Simulation summary

According to r2SCAN meta-GGA, Cu2ZnTiTe4 (space group P31, no. 144) has a volume of the unit cell of 654.7 Å³ and a number of formula units Z of 3. At the r2SCAN meta-GGA level, Nb4WCN4 (space group P-6m2, no. 187) shows a cell volume V (10 atoms) of 108.3 Å³. According to rVV10, BiSb3S4Te2 (space group Cm, no. 8) has a conventional cell volume (20 atoms) of 567.0 Å³. At the r2SCAN meta-GGA level, NiAuSn4 (space group P21/c) shows a cell volume (Z = 2) of 279.0 Å³. According to DFT (PBEsol), Hf3TiC2Ge2 (space group P3m1) has a unit cell volume of 119.2 Å³ and a number of formula units Z of 1. At the DFT (PBEsol) level, Ga3In2Sb5 (space group Imm2, no. 44) shows a volume of the conventional unit cell of 618.0 Å³ and a number of formula units Z of 2. According to DFT (PBEsol), BaAl2Ge2 (space group Fmmm, no. 69) has a cell volume (20 atoms) of 453.0 Å³. According to r2SCAN meta-GGA, Ta2WAu (space group P42/mmc, no. 131) has a volume of the unit cell of 136.6 Å³ and a number of formula units Z of 2.